When Hf5In2B8 [P-3m1, trigonal] is calculated with r²SCAN, the conventional cell volume (Z = 1) is 186.0 Å³. We ran r2SCAN+SOC on CaIn2SnO6 [R3, rhombohedral] and found that its conventional cell volume (hexagonal axes) is 390.4 Å³ and its number of formula units Z is 3. When CaGeF6 [R-3, rhombohedral] is calculated with r²SCAN, the conventional cell volume (hexagonal axes) is 340.8 Å³ and the number of formula units Z is 3. When Sr2PtTe [Fm-3m, cubic] is calculated with r²SCAN, the conventional cell volume is 463.8 Å³ and the number of atoms in the cell is 16.